Calculated properties

r2SCAN+rVV10 run on triclinic GaTeSe2 (space group P1, no. 1) finished: 4s orbital population per Ga atom (occupied states) = 1.1, occupied Ga 4s band center relative to the valence band maximum = -7.23 eV, 4p orbital population per Ga atom (occupied states) = 1.8, 5s orbital population per Te atom (occupied states) = 1.9, occupied Te 5s band center relative to the valence band maximum = -10.60 eV, 5p orbital population per Te atom (occupied states) = 3.9
r2SCAN+rVV10 run on rhombohedral Fe6C3N2 (space group R-3m, no. 166), at 4 GPa finished: density of states N(E) averaged over approximately EF ± 0.4 eV = 0.749 states/eV per atom
r2SCAN with HSE06 band edges run on Al7BN8 (space group Cm), interstitial Al, in the growth that favours it most finished: formation energy at the VBM for charge state +3 = -4.93 eV, formation energy at the VBM for charge state +2 = -2.84 eV, formation energy at the VBM for charge state +1 = 0.72 eV, formation energy at the VBM for charge state 0 = 4.97 eV
r2SCAN+rVV10 run on trigonal potassium lead scandium bromide (KPbScBr6) (space group P-31c, no. 163) finished: distance to the convex hull = 29 meV/atom, cohesive energy Ec = 3.55 eV per atom, crystallographic density Dx = 4.08 g/cc, E_form (SOC) = -1.613 eV per atom
r2SCAN+rVV10 run on monoclinic Sr(C3HO4N4)2·4H2O (space group C2/c, no. 15) finished: modulus of rigidity = 11 GPa, Young's modulus E = 30 GPa
r²SCAN run on orthorhombic scandium gold silicide (Sc2AuSi) (space group Amm2, no. 38) finished: imaginary dielectric function ε2 (interband only) at 3 eV = 10, imaginary dielectric function ε2 (interband only) at 5 eV = 8.4
LDA run on tetragonal intermetallic Ir2HgGa (space group P42/mmc, no. 131) (remark: doubtful: it includes the strain energy of another functional's geometry) finished: energy per atom referenced to the Fm-3m atomic arrangement = -27.03 meV/atom
r2SCAN+rVV10 run on amorphous Si0.95Y0.05O0.439N1.024 (remark: a learned potential made the glass; this method failed its lab check; its conductivities tend to be low) finished: κAF(300 K) = 1.18 W m-1 K-1, thermal diffusivity a (T = 300 K) = 0.581 mm²/s
r2SCAN+U run on orthorhombic barium iron ruthenium oxide (Ba4FeRuO8) (space group Cmmm, no. 65) finished: root-mean-square displacement of Ba along one axis at 298 K = 0.079 Å, root-mean-square displacement of Fe along one axis at 298 K = 0.073 Å, root-mean-square displacement of Ru along one axis at 298 K = 0.059 Å, root-mean-square displacement of O along one axis at 298 K = 0.088 Å
r²SCAN run on monoclinic V2O3(SeO4)2 (space group C2/c, no. 15), 600 K finished: grain-interior phonon thermal conductivity parallel to a at 100 nm grain size = 1.9 W m-1 K-1, κL along b in a single 100 nm grain = 1.3 W m-1 K-1, κL along c in a single 100 nm grain = 1.5 W m-1 K-1
GGA-PBEsol run on orthorhombic ruthenium silicide (RuSi2) (space group Pnnm, no. 58), at the lattice parameters of CoSi2 finished: density of states N(E) averaged over approximately EF ± 0.4 eV = 0.533 states/eV per atom
optB88-vdW run on cubic cesium technetium bromide (Cs2TcBr6) (space group Fm-3m, no. 225), (110) face, 14.8 Å thin film (remark: doubtful: it includes the strain energy of another functional's geometry) finished: surface energy per unit area = 0.26 J/m2
r2SCAN+U run on tetragonal cesium manganese fluoride (Cs2MnF5) (space group P4/mmm, no. 123), 300 K finished: median group velocity of heat-carrying phonons along the direction of highest thermal conductivity = 1.8 km s⁻¹, median phonon lifetime (heat-carrying modes, κ_max direction) = 1.6 ps
HSE run on rhombohedral Sb2TeSe2 (space group R3m, no. 160) finished: theoretical min. direct gap = 0.64 eV, theoretical band gap in the presence of spin-orbit coupling = 0.33 eV, theoretical lowest direct energy gap with spin–orbit effects = 0.33 eV
PET-MAD-S 1.6 (machine-learned potential) run on orthorhombic HfZr2Co3Zn3In3 (space group Imm2, no. 44), (001) plane strained biaxially by +1.5%, remaining dimensions unchanged finished: wavenumber of the lowest-lying optical phonon at the Brillouin zone centre (negative if imaginary) = 47.89 cm^-1
r²SCAN run on tetragonal intermetallic Zr3PdCu2 (space group P4/mmm, no. 123) finished: DOS(EF) = 0.74 per eV per atom
r²SCAN run on scheelite-type CaZnF4 finished: electron effective mass mn* (density of states) = 0.58 mₑ, CB effective density of states at room temperature = 1.1e+19 cm^-3, spacing of the two lowest CBs = 3.30 eV, effective mass of holes = 12 mₑ, mdh* = 22 mₑ, Nv at room temperature = 2.5e+21 cm^-3
r2SCAN + SOC run on Cd4SeS3 (space group R3m) finished: S (undoped, 600 K) = -695 μV/K, S (undoped, 900 K) = -492 μV/K
r2SCAN+rVV10 run on TiN (100) (Fm-3m) covered by Nd (0001) (P63/mmc) finished: work of separation = 2.00 J/m2, d_min (film–substrate) = 2.47 Å, work function difference (Nd minus TiN) = 0.59 eV
r2SCAN0 run on trigonal lutetium yttrium bismuth oxide (Lu8Y7BiO24) (space group P-3m1, no. 164) finished: volume per atom = 14.7 Å^3/atom
r2SCAN+rVV10 with HSE06 band edges run on monoclinic Zn3TeSe2 (space group Cc, no. 9), iron dopant on a zinc site (Fe(Zn)), 4a position with (x, y, z) = (0.03, 0.41, 0.02) finished: zero-phonon line energy E_ZPL for capture of an electron by the defect with charge +1 = 1.72 eV, reorganisation energy λ for electron capture by a centre of charge +1 = 0.16 eV, ⟨ħω⟩ (e⁻ capture, initial q = +1) = 21 meV, Huang–Rhys factor S (lower bound, electron capture, q = +1) = 7.5, classical barrier for electron capture by multiphonon emission at a center of charge +1 = 3.85 eV, emission peak energy for radiative electron capture in charge state +1 = 1.56 eV
r2SCAN+U run on monoclinic potassium sodium plutonium oxide (K4NaPu3O12) (space group C2/m, no. 12) finished: magnetisation μ0M = 0.11 T
PBE+U run on columbite cobalt(II) niobate finished: m_spin(Co) = 2.58 Bohr magnetons
r²SCAN run on chalcopyrite AgGaSe2 (space group I-42d) finished: compression modulus = 58 GPa; vs experimental value: bulk modulus = 54.8 GPa (chalcopyrite)
r2SCAN+rVV10 run on cubic indium gallium antimonide (InGa3Sb4) (space group P-43m, no. 215) finished: stiffness matrix element C11 = 81.1 GPa, stiffness matrix element C12 = 38.6 GPa, stiffness matrix element C44 = 38.8 GPa
Boltzmann equation in r2SCAN+U, with La's mass set to 40 run on double perovskite La2MnTiO6, temperature: 300, grain: 20, mass of: La, mass: 40.0 (remark: without scattering by spins) finished: orientation-averaged phonon thermal conductivity at room temperature from the Boltzmann transport equation using r²SCAN+U and a modified mass for one element = 4.61 W m-1 K-1, maximum directional κ_lat at room temperature from the phonon BTE with r²SCAN+U force constants and an artificial mass for one element = 5.25 W m-1 K-1, lattice thermal conductivity along the least conductive direction at room temperature (BTE, r2SCAN+U, atomic mass of one element modified) = 3.79 W m-1 K-1, ratio of highest to lowest directional lattice thermal conductivity at room temperature from the Boltzmann transport equation with r2SCAN+U and a modified atomic mass for one element = 1.39, isotopically pure κ_lat at room temperature (orientational average, phonon BTE, r²SCAN+U, mass substitution on one element) = 4.61 W m-1 K-1, r²SCAN+U phonon BTE thermal conductivity in the a direction at room temperature with a modified mass for one atomic species = 4.86 W m-1 K-1
r²SCAN run on orthorhombic Bi2GeO5 (space group Cmc21, no. 36) finished: Ge–O nearest-neighbor distance = 1.73 Å, Bi–O nearest-neighbor distance = 2.17 Å
r²SCAN run on orthorhombic lanthanum yttrium iridium germanide (LaYIr2Ge4) (space group Immm, no. 71) finished: bare intraband plasma frequency ħω_p = 3.02 eV, minimum unscreened plasma energy over polarizations = 1.99 eV, lowest plasmon energy ħω_pl = 16.21 eV, fraction of incident sunlight absorbed by an opaque specimen = 51 %, VLT (10 nm film) = 32 %, width of the hyperbolic frequency range = 0.00 eV
r²SCAN run on tetragonal intermetallic Mg4ZrPt15 (space group P4/mmm, no. 123) finished: R(450 nm) = 63 %, R(550 nm) = 65 %, R(633 nm) = 59 %, R(650 nm) = 57 %
r²SCAN run on Ta2PtAl (space group Immm) finished: 5d orbital population per Ta atom (occupied states) = 4.1, occupied Ta 5d band center relative to the Fermi level = -2.40 eV, 5d orbital population per Pt atom (occupied states) = 8.8, occupied Pt 5d band center relative to the Fermi level = -4.21 eV, 3p orbital population per Al atom (occupied states) = 2.3, occupied Al 3p band center relative to the Fermi level = -3.66 eV
r2SCAN+rVV10 with HSE06 band edges run on GaAs (110) (F-43m) grown on CuBSe2 (101) (I-42d) finished: valence band offset of GaAs with respect to CuBSe2 = 0.0722 eV, conduction band offset of GaAs with respect to CuBSe2 = -0.967 eV
r²SCAN run on monoclinic lithium dysprosium tungstate (space group P2/c, no. 13) finished: ν of the strongest IR band = 576 cm^-1, integrated intensity of the strongest infrared absorption band = 2154 km/mol, summed IR intensity ΣI_IR = 10885 km/mol, highest infrared-active longitudinal optical mode frequency = 934 cm^-1